{"compound": "cryolite-type sodium hexahydroaluminate (Na3AlH6)", "method": "DFT-r2SCAN", "C_V at 50 K [J/(mol K)]": 28, "C_V at 100 K [J/(mol K)]": 67, "C_V at 200 K [J/(mol K)]": 106, "C_V at 298 K [J/(mol K)]": 134, "C_V at 600 K [J/(mol K)]": 194, "C_V at 1000 K [J/(mol K)]": 225}
{"compound": "LaMg₂Pd", "space_group": "#63", "method": "DFT-r2SCAN", "C_V at 50 K [J/(mol K)]": 37.2, "C_V at 100 K [J/(mol K)]": 68.8, "C_V at 200 K [J/(mol K)]": 89.6, "C_V at 298 K [J/(mol K)]": 94.8, "C_V at 600 K [J/(mol K)]": 98.4, "C_V at 1000 K [J/(mol K)]": 99.2}
{"compound": "Ca3GeN", "space_group": "Pm-3m", "method": "DFT-r2SCAN", "C_V at 50 K [J/(mol K)]": 34.5, "C_V at 100 K [J/(mol K)]": 71.5, "C_V at 200 K [J/(mol K)]": 103.0, "C_V at 298 K [J/(mol K)]": 113.5, "C_V at 600 K [J/(mol K)]": 121.5, "C_V at 1000 K [J/(mol K)]": 123.5}
{"compound": "AlCuMg₃₀O₃₂", "space_group": "#123", "method": "DFT-r2SCAN", "C_V at 50 K [J/(mol K)]": 38, "C_V at 100 K [J/(mol K)]": 269, "C_V at 200 K [J/(mol K)]": 858, "C_V at 298 K [J/(mol K)]": 1178, "C_V at 600 K [J/(mol K)]": 1472, "C_V at 1000 K [J/(mol K)]": 1549}
{"compound": "Al₂BiTe₄", "space_group": "#126", "method": "r2SCAN+rVV10", "C_V at 50 K [J/(mol K)]": 80.5, "C_V at 100 K [J/(mol K)]": 122.5, "C_V at 200 K [J/(mol K)]": 154.7, "C_V at 298 K [J/(mol K)]": 164.5, "C_V at 600 K [J/(mol K)]": 172.2, "C_V at 1000 K [J/(mol K)]": 173.6}
{"compound": "MnSO₄·H₂O", "space_group": "#15", "method": "r2SCAN+U", "C_V at 50 K [J/(mol K)]": 26.1, "C_V at 100 K [J/(mol K)]": 60.3, "C_V at 200 K [J/(mol K)]": 102.6, "C_V at 298 K [J/(mol K)]": 129.6, "C_V at 600 K [J/(mol K)]": 174.6, "C_V at 1000 K [J/(mol K)]": 196.2}
{"compound": "PrSF", "space_group": "P4/nmm", "method": "DFT-r2SCAN", "C_V at 50 K [J/(mol K)]": 13.8, "C_V at 100 K [J/(mol K)]": 38.4, "C_V at 200 K [J/(mol K)]": 61.2, "C_V at 298 K [J/(mol K)]": 68.1, "C_V at 600 K [J/(mol K)]": 73.2, "C_V at 1000 K [J/(mol K)]": 74.1}
{"compound": "Al₄Ba", "space_group": "#139", "method": "DFT-r2SCAN", "C_V at 50 K [J/(mol K)]": 29.5, "C_V at 100 K [J/(mol K)]": 69.0, "C_V at 200 K [J/(mol K)]": 104.0, "C_V at 298 K [J/(mol K)]": 114.5, "C_V at 600 K [J/(mol K)]": 122.0, "C_V at 1000 K [J/(mol K)]": 123.5}
{"compound": "AlB₂LaO₆", "space_group": "#148", "method": "DFT-r2SCAN", "C_V at 50 K [J/(mol K)]": 23, "C_V at 100 K [J/(mol K)]": 58, "C_V at 200 K [J/(mol K)]": 116, "C_V at 298 K [J/(mol K)]": 154, "C_V at 600 K [J/(mol K)]": 210, "C_V at 1000 K [J/(mol K)]": 232}
{"compound": "CuRhS₄Si", "space_group": "#74", "method": "DFT-r2SCAN", "C_V at 50 K [J/(mol K)]": 20.3, "C_V at 100 K [J/(mol K)]": 64.4, "C_V at 200 K [J/(mol K)]": 125.3, "C_V at 298 K [J/(mol K)]": 149.1, "C_V at 600 K [J/(mol K)]": 167.3, "C_V at 1000 K [J/(mol K)]": 172.2}
{"compound": "Nd₃O₁₂Sb₅", "space_group": "#217", "method": "DFT-r2SCAN", "C_V at 50 K [J/(mol K)]": 92, "C_V at 100 K [J/(mol K)]": 206, "C_V at 200 K [J/(mol K)]": 342, "C_V at 298 K [J/(mol K)]": 406, "C_V at 600 K [J/(mol K)]": 470, "C_V at 1000 K [J/(mol K)]": 488}
{"compound": "Pt2Mo-type Ni₂V", "method": "DFT-r2SCAN", "C_V at 50 K [J/(mol K)]": 9.9, "C_V at 100 K [J/(mol K)]": 36.9, "C_V at 200 K [J/(mol K)]": 61.2, "C_V at 298 K [J/(mol K)]": 68.1, "C_V at 600 K [J/(mol K)]": 73.2, "C_V at 1000 K [J/(mol K)]": 74.1}
{"compound": "Sr2Cu2ZrS5", "space_group": "C2/m", "method": "DFT-r2SCAN", "C_V at 50 K [J/(mol K)]": 72, "C_V at 100 K [J/(mol K)]": 150, "C_V at 200 K [J/(mol K)]": 213, "C_V at 298 K [J/(mol K)]": 232, "C_V at 600 K [J/(mol K)]": 245, "C_V at 1000 K [J/(mol K)]": 248}
{"compound": "AgGaSSe", "space_group": "#24", "method": "DFT-r2SCAN", "C_V at 50 K [J/(mol K)]": 36.8, "C_V at 100 K [J/(mol K)]": 63.6, "C_V at 200 K [J/(mol K)]": 86.4, "C_V at 298 K [J/(mol K)]": 93.2, "C_V at 600 K [J/(mol K)]": 98.0, "C_V at 1000 K [J/(mol K)]": 99.2}
{"compound": "Mn3VO8", "space_group": "Cmc21", "method": "r2SCAN+U", "C_V at 100 K [J/(mol K)]": 53, "C_V at 200 K [J/(mol K)]": 149, "C_V at 298 K [J/(mol K)]": 209, "C_V at 600 K [J/(mol K)]": 271, "C_V at 1000 K [J/(mol K)]": 289}
{"compound": "half-Heusler MnPtSn", "space_group": "F-43m", "method": "DFT-r2SCAN", "C_V at 50 K [J/(mol K)]": 27.9, "C_V at 100 K [J/(mol K)]": 54.6, "C_V at 200 K [J/(mol K)]": 68.7, "C_V at 298 K [J/(mol K)]": 72.0, "C_V at 600 K [J/(mol K)]": 74.1, "C_V at 1000 K [J/(mol K)]": 74.7}